Calculated properties

Q: What does DFT-PBEsol give for MgLa2FeS6 (R-3)?
A: The magnetic moment is 0.18 μB per atom.

Task: estimate the BLYP result for Ag₂MnSeO₆ (R3, no. 146) (up-up-down magnetic order).
Answer: largest on-site spin moment 2.451 μB and E − E(FM start) -1.335 meV per Mn atom

Q: What does r2SCAN+rVV10 give for Cs₂LaCeS₄ (P3̄m1, no. 164)?
A: The volume magnetization μ0M is 0.046 T.

Task: estimate the DFT-r2SCAN result for Sc₄O₄Se₃ (Amm2, no. 38).
Answer: electron effective mass 0.19 m_0

Q: What does GAM give for NiPtAl₂ (P4/mmm, no. 123) (under uniaxial strain of -1.6% in the [001] direction)?
A: The lowest Γ-point phonon frequency excluding acoustic modes (imaginary reported as negative) is 111.3 cm-1.

Q: What does DFT-HSE06 give for RuSbAs (Pmn2₁, no. 31)?
A: The theoretical min. direct gap is 0.97 eV, the theoretical fundamental gap including spin–orbit effects is 0.58 eV and the theoretical direct band gap with SOC is 0.87 eV.

Task: estimate the DFT-r2SCAN result for MgZr₁₂C₈O₈ (R3̄m, no. 166).
Answer: average volume per atom 13.3 Å^3/atom

Task: estimate the r2SCAN+U result for Bi₅CoFe₄O₁₅ (P1, no. 1).
Answer: average volume per atom 12.5 Å^3/atom

Q: What does DFT-r2SCAN give for TaVSi (P6̄2m, no. 189)?
A: The B0 is 208 GPa.

Q: What does r2SCAN+rVV10 give for ordered Rb₀.₅K₁.₅InI₃ (C2/m, no. 12)?
A: The electric field gradient Vzz at Rb is -0.40 ×10²¹ V/m², the Rb quadrupolar asymmetry parameter ηQ is 0.59, the magnitude of the Rb quadrupole coupling constant is 1.31 MHz, the highest ν_NQR(Rb) is 0.690 MHz, the electric field gradient Vzz at In is -0.22 ×10²¹ V/m² and the In quadrupolar asymmetry parameter ηQ is 0.43.

Task: estimate the r2SCAN+rVV10 result for a (101) slab of ZrTe₃ (P2₁/m, no. 11) (Te termination above Zr, Te, Te and Te).
Answer: electron work function 4.56 eV

Q: What does r2SCAN+rVV10 with HSE06 band edges give for Fddd Sc2Te3(001) on Pnnm CaCl2(110)?
A: The valence band offset of Sc₂Te₃ with respect to CaCl₂ is 4.00 eV and the conduction band offset of Sc₂Te₃ with respect to CaCl₂ is -2.71 eV.